DFT results

At the PBEsol level, RbSeO4F [P-1] shows a volume of the unit cell of 243.5 Å³ and a number of atoms in the cell of 14.
According to PET-OMat-S (machine-learned potential), TiTaHfAl9 [Fmm2, orthorhombic] has a cell volume of 784.8 Å³ and a number of atoms in the cell of 48.
According to rVV10, C2H9N4S4P [Cc] has a unit cell volume (Z = 4) of 1031 Å³.
At the r2SCAN+rVV10 level, NiTiF8 [Pmmn, orthorhombic] shows a unit cell volume of 228.2 Å³, a number of formula units Z of 2 and a volume per atom of 11.41 Å³.
According to r2SCAN, NiHf2N2 [I4/mmm] has a conventional cell volume of 116.5 Å³, a number of formula units Z of 2 and a volume per atom of 11.65 Å³.
At the SevenNet-l3i5 (machine-learned potential) level, HfNbCN [P2/m, monoclinic] shows a conventional cell volume of 92.83 Å³ and a number of formula units Z of 2.
At the PBEsol level, AlInGa4P4Sb2 [C2, monoclinic] shows a unit-cell volume (24 atoms) of 566.1 Å³.
According to r2SCAN+U, MnVO3 [Cmcm, orthorhombic] has a unit-cell volume of 296.4 Å³, a number of formula units Z of 4 and a volume per atom of 14.82 Å³.
According to HSE06+D3, CdClI [P21/m] has a unit-cell volume (6 atoms) of 196.0 Å³.
According to r2SCAN, Pd9Sb2Te [P4/mmm] has a volume of the unit cell of 198.2 Å³, a number of formula units Z of 1 and a volume per atom of 16.52 Å³.
According to vdW-DF2, CuZn2WAs4 [I-42m, tetragonal] has a unit cell volume of 404.2 Å³ and a number of formula units Z of 2.
According to r2SCAN+rVV10, Ga2PoSe2 [I4_1md, tetragonal] has a unit cell volume of 574.2 Å³ and a number of formula units Z of 4.